Simulation summary

Formula	Space group	Theory	Result
orthorhombic distrontium germanide	-	r²SCAN	electron Fröhlich coupling constant 0.584; e⁻ polaron binding energy 10 meV; electron polaron mass 0.29 m0; Frohlich coupling strength for holes 0.764; hole polaron stabilization energy 13 meV; hole polaron effective mass 0.44 m0
Pd₂ZrSb	P6₃/mmc	r²SCAN	density of states at the Fermi energy 0.59 per eV per atom